DFT results

a learned potential, harmonic, on a structure that the potential relaxed and DFT didn't predicts that CsW2(NO2)F14 (P-1) has a first phononic band gap edge ratio from a machine-learned interatomic potential (upper/lower, 1 when there is no gap) of 1.11, a ZPE (MLIP) of 67.4 meV per atom and a vibrational entropy at 298 K by a learned potential of 552 J/(mol K).

r2SCAN gives LaRhGa4 (Pmma) an E above hull of 60 meV per atom, a crystal binding energy relative to isolated atoms of 4.13 eV/atom, a DOS(EF) of 0.26 per eV per atom, a bare electronic specific heat coefficient γ of 3.60 mJ/(mol K²) and a mass density of 7.62 g/cm3.

r2SCAN predicts that Cu2ZnSiTeS3 (Cm) has a lattice vibrational entropy at 50 K of 29.6 J/(mol K), a lattice vibrational entropy at 100 K of 85.6 J/(mol K), a lattice vibrational entropy at 200 K of 180.0 J/(mol K), a lattice vibrational entropy at 298 K of 248.0 J/(mol K), a lattice vibrational entropy at 600 K of 380.0 J/(mol K) and a lattice vibrational entropy at 1000 K of 480.0 J/(mol K).

r2SCAN gives SrIn (I4/mmm) an E above hull of 0.0 meV per atom, a crystal binding energy relative to isolated atoms of 2.66 eV/atom, a DOS(EF) of 0.47 per eV per atom, a bare electronic specific heat coefficient γ of 2.22 mJ/(mol K²) and a mass density of 5.10 g/cm3.

PBEsol+DMFT gives LaZrCo2Si2 (P-3m1) a Sommerfeld constant of 15.348 mJ/(mol K²).

r2SCAN predicts that Ni2AlSi2 (P-3m1) has an E above hull of 97 meV per atom, a crystal binding energy relative to isolated atoms of 4.87 eV/atom, a DOS(EF) of 0.24 per eV per atom, a bare electronic specific heat coefficient γ of 2.80 mJ/(mol K²) and a mass density of 5.32 g/cm3.

PBEsol+DMFT predicts that Rh4NiCu5 (P3m1) has a Sommerfeld constant of 45.70 mJ/(mol K²).

a learned potential, harmonic, at constant volume, without any electrons' part, on a structure that the potential relaxed and DFT didn't gives KNa3CaFe3P4O16 (Pm) a harmonic phonon heat capacity at 298 K calculated with a machine-learned potential of 490 J/(mol K).

r2SCAN+rVV10 gives UHf2Se6 (C2/m) an E above hull of 49 meV per atom, a crystal binding energy relative to isolated atoms of 5.44 eV/atom, a DOS(EF) of 0.28 per eV per atom, a bare electronic specific heat coefficient γ of 5.85 mJ/(mol K²), a mass density of 7.19 g/cm3 and a formation energy E_f calculated with spin–orbit coupling (SOC) of -1.490 eV/atom.

PBEsol+DMFT predicts that hexagonal Fe3Sn has a Sommerfeld constant of 185.80 mJ/(mol K²).

r2SCAN predicts that Nb2Ni2Ir (P4/mbm) has an E above hull of 32 meV per atom, a crystal binding energy relative to isolated atoms of 6.25 eV/atom, a DOS(EF) of 0.38 per eV per atom, a bare electronic specific heat coefficient γ of 4.45 mJ/(mol K²), a mass density of 11.7 g/cm3 and a formation energy E_f calculated with spin–orbit coupling (SOC) of -0.391 eV/atom.

r2SCAN+rVV10 gives BaCu2Sb4 (Fddd) an E above hull of 98 meV per atom, a crystal binding energy relative to isolated atoms of 3.40 eV/atom, a DOS(EF) of 0.29 per eV per atom, a bare electronic specific heat coefficient γ of 4.76 mJ/(mol K²), a mass density of 6.25 g/cm3 and a formation energy E_f calculated with spin–orbit coupling (SOC) of -0.299 eV/atom.

r2SCAN gives Ag-substituted Cu6Sn5 (6 of 12 Cu sites) a relative formation volume of -1.71 %, an enthalpy of formation of 0.0079 eV/atom and an energy with respect to the most stable combination of other phases of 0.0409 eV/atom.

r2SCAN, harmonic, at constant volume gives BaSnIr2O6 (C2/m) a molar heat capacity at constant volume at 298 K (harmonic, r²SCAN) of 191 J/(mol K).

r2SCAN predicts that MgRuBi (P4/nmm) has an E above hull of 80 meV per atom, a crystal binding energy relative to isolated atoms of 3.53 eV/atom, a DOS(EF) of 0.60 per eV per atom, a bare electronic specific heat coefficient γ of 4.26 mJ/(mol K²), a mass density of 8.90 g/cm3 and a formation energy E_f calculated with spin–orbit coupling (SOC) of -0.057 eV/atom.

r2SCAN+rVV10 predicts that C4H14F5N2Sc (Ibam) has a constant-volume heat capacity (Cv, 50 K) of 57 J/(mol K), a constant-volume heat capacity (Cv, 100 K) of 127 J/(mol K), a constant-volume heat capacity (Cv, 200 K) of 211 J/(mol K), a constant-volume heat capacity (Cv, 298 K) of 263 J/(mol K), a constant-volume heat capacity (Cv, 600 K) of 393 J/(mol K) and a constant-volume heat capacity (Cv, 1000 K) of 491 J/(mol K).

r2SCAN predicts that CeGdOs2P2O2 (P4mm) has an E above hull of 0.0 meV per atom, a crystal binding energy relative to isolated atoms of 6.64 eV/atom, a DOS(EF) of 0.58 per eV per atom, a bare electronic specific heat coefficient γ of 10.88 mJ/(mol K²), a mass density of 9.88 g/cm3 and a formation energy E_f calculated with spin–orbit coupling (SOC) of -2.034 eV/atom.

r2SCAN predicts that LiUTa2N4 (P2/m) has an E above hull of 48 meV per atom, a crystal binding energy relative to isolated atoms of 6.63 eV/atom, a DOS(EF) of 0.31 per eV per atom, a bare electronic specific heat coefficient γ of 5.76 mJ/(mol K²), a mass density of 12.2 g/cm3 and a formation energy E_f calculated with spin–orbit coupling (SOC) of -1.380 eV/atom.

PBEsol+DMFT predicts that W2MoSiC4 (P3m1) has a Sommerfeld constant of 8.736 mJ/(mol K²).

r2SCAN predicts that Bi2In4S9 (P-3c1) has a constant-volume heat capacity (Cv, 50 K) of 118 J/(mol K), a constant-volume heat capacity (Cv, 100 K) of 234 J/(mol K), a constant-volume heat capacity (Cv, 200 K) of 324 J/(mol K), a constant-volume heat capacity (Cv, 298 K) of 350 J/(mol K), a constant-volume heat capacity (Cv, 600 K) of 368 J/(mol K) and a constant-volume heat capacity (Cv, 1000 K) of 372 J/(mol K).

r2SCAN gives Ca3Pd12Bi (P4/mmm) an E above hull of 38 meV per atom, a crystal binding energy relative to isolated atoms of 4.06 eV/atom, a DOS(EF) of 0.58 per eV per atom, a bare electronic specific heat coefficient γ of 21.9 mJ/(mol K²), a mass density of 9.74 g/cm3 and a formation energy E_f calculated with spin–orbit coupling (SOC) of -0.437 eV/atom.

PBEsol+DMFT gives HfPt2Ni (I4/mmm) a Sommerfeld constant of 6.232 mJ/(mol K²).

r2SCAN gives DyMn4Al8 (I4/mmm) an E above hull of 0.0 meV per atom, a DOS(EF) of 0.30 per eV per atom, a bare electronic specific heat coefficient γ of 9.1 mJ/(mol K²), a mass density of 4.95 g/cm3 and a net magnetic moment excluding 4f moments of 0.00 μB per formula unit.

r2SCAN predicts that TiV2W (P4/mmm) has an E above hull of 46 meV per atom, a crystal binding energy relative to isolated atoms of 5.50 eV/atom, a DOS(EF) of 0.84 per eV per atom, a bare electronic specific heat coefficient γ of 7.88 mJ/(mol K²), a mass density of 9.30 g/cm3 and a formation energy E_f calculated with spin–orbit coupling (SOC) of 0.003 eV/atom.